First-principles data

## Sn2Nb [Fddd], neutral missing Nb atom (VNb), Nb-rich
r2SCAN meta-GGA results
unrelaxed E_form: 1.70 eV
ΔM_net: 0.0 Bohr magnetons